Computed values

* alpha-molybdenum diboride (#191), neutral vacancy on the B sublattice (V_B), molybdenum-rich, 24 atoms/cell: AM05 (remark: doubtful: it includes the strain energy of another functional's geometry) energy of formation -0.48 eV
* Y2AgGa3 (#156): r2SCAN, with faces that a learned potential relaxed and DFT didn't formation energy of a 5 nm nanoparticle from MLIP-relaxed slabs (no DFT relaxation) -0.418 eV per atom
* La8CoRuIr2 (P2/m): DFT (r2SCAN) unsigned quadrupole coupling constant (QCC) of Ru 58.6 MHz, Ru NQR frequency ν_NQR (highest line) 17.4 MHz
* filled β-Mn-type Mo3Pt2N: DFT (r2SCAN) Bader partial charge averaged over Mo sites 1.08 e, Bader partial charge averaged over Pt sites -0.87 e, Bader partial charge averaged over N sites -1.48 e
* Al(NH3)2Br3 (#12): r2SCAN+rVV10 shifted to the HSE06 gap photon energy at which the direct absorption coefficient reaches 1 μm⁻¹ 5.28 eV, theoretical absorption onset energy minus bandgap 0.58 eV, photon energy at which the direct absorption coefficient reaches 10 μm⁻¹ 5.87 eV, α at 589 nm (direct transitions only) 0.00 per μm, limiting efficiency of a 0.5-micrometre-thick solar cell based on the direct absorption spectrum 0.0 %
* Ta2V3Si (P63/mmc): anisotropic Eliashberg theory in r2SCAN anisotropic Eliashberg Tc (r2SCAN) 9.4 K
* KAlP2S7 (C2): DFT (r2SCAN) convex hull distance ΔE_hull 0.0 meV/atom, energy of cohesion 3.65 eV per atom, calculated density 2.21 g/cm^3
* Zr6NiBi2 (#189): DFT (r2SCAN) ΔHf -0.44 eV per atom
* trilithium hexafluoroaluminate (#33): r2SCAN with HSE06 band edges (remark: only lower bounds) Fermi-level limit for hole doping measured upward from the top of the valence band 1.06 eV
* Mn3Co8Si5 (#221): DFT (r2SCAN) real part of the dielectric constant at a wavelength of 633 nm 11, absorptive part ε2 of the complex permittivity for 633 nm light 13
* CsAlC2O6 (#148): PET-OMat-S (machine-learned potential) volume per atom 13.5 Å³ per atom
* Bi2CN2O2 (#164), +1.2% isotropic strain within the (10-10) plane: hybrid DFT (HSE06) theoretical Eg 2.92 eV
* Pd9CuAl2 (#123): DFT (r2SCAN) CIELAB lightness L* 84, colour parameter a* -1, b* value 5, C*ab 6
* HgC12N6H8Br2 (#2), free holes: r2SCAN + spin-orbit coupling (remark: The undoped crystal's own electrons and holes change the coefficient by 10 μV/K or more up to 10¹⁸ per cm³ at 900 K, and the second set's often at heavier doping and lower temperature too. Those values hang on the gap, and on giving electrons and holes the same relaxation time. r2SCAN usually makes a gap too narrow. HSE06 gives these bands a gap of 2.51 eV) maximum power factor divided by relaxation time at 300 K 11 ×10¹⁰ W/(m K² s), maximum power factor divided by relaxation time at 600 K 17 ×10¹⁰ W/(m K² s), maximum power factor divided by relaxation time at 900 K 18 ×10¹⁰ W/(m K² s)
* La3AlSi2 (#62): DFT (r2SCAN) electric field gradient Vzz at Al -0.93 ×10²¹ V/m², aluminum electric field gradient (EFG) asymmetry parameter 0.24, unsigned quadrupole coupling constant (QCC) of Al 3.28 MHz, Al NQR frequency ν_NQR (highest line) 0.973 MHz
* Ni2CuAl3 (Cmmm), at 5 GPa: PET-OMat-S (machine-learned potential) lowest zone-center optical phonon frequency (negative if imaginary) 81.06 1/cm
* YPtGa4 (#11), neutral vacancy on the Ga sublattice (V_Ga) (6-fold site), periodic cell with 24 atoms: DFT-PBEsol D(E) averaged from about 0.4 eV below to about 0.4 eV above EF 0.307 states/eV per atom
* Y3In2Te6 (#12): r2SCAN+rVV10 Y 4d orbital occupancy per atom 1.9, In 5s orbital occupancy per atom 1.7, normalized first moment of the occupied In 5s projected density of states about EF -3.57 eV, In 5p orbital occupancy per atom 1.3, Te 5s orbital occupancy per atom 1.7, normalized first moment of the occupied Te 5s projected density of states about EF -10.88 eV
* beta-nickel(II) oxalate, T/K = 300: r2SCAN+U median vg (heat carriers, highest-κ direction) 3.3 km/s, median phonon lifetime (heat-carrying modes, κ_max direction) 4.4 ps
* Sr2PdP2 (#12): DFT (r2SCAN) Sr-4d N(EF) per eV per Sr atom 0.20, Pd-4d N(EF) per eV per Pd atom 0.41, P-3p N(EF) per eV per P atom 0.44
* Ag7Zn2Ga2 (#44): DFT (r2SCAN) dNN(Ag–Ga) 2.65 angstrom, dNN(Ag–Zn) 2.69 angstrom
* CsBiSnCl6 (#149): r2SCAN + spin-orbit coupling r2SCAN-calculated gap including spin-orbit effects 2.40 eV
* ThRhSi3 (#107): DFT (r2SCAN) 400–700 nm absorption cross section per volume of a sphere in water in the small-particle limit 11 μm²/μm³, 700–1350 nm absorption cross section per volume of a sphere in water in the small-particle limit 4.8 μm²/μm³
* Ba4Al4Ge3Si (#194): r2SCAN+rVV10 calculated density 4.48 g/cm^3, ΔE vs. competing phases -3 meV/atom, energy of cohesion 3.97 eV per atom, DOS at the Fermi level 0.44 per eV per atom